{"formula": "β-lithium orthotantalate", "sg": "C2/c, No. 15", "case": "W_Ta", "xc": "HSE06 hybrid DFT", "transition level above valence band (-2/-3) [eV]": 5.52, "transition level below conduction band (-2/-3) [eV]": 0.70}
{"formula": "α-quartz silica", "case": "B_Si–As_Si", "xc": "HSE06 hybrid DFT", "remark": "the host may rearrange around As_Si–B_Si(-2)", "transition level above valence band (0/-2) [eV]": 5.35, "transition level below conduction band (0/-2) [eV]": 2.44}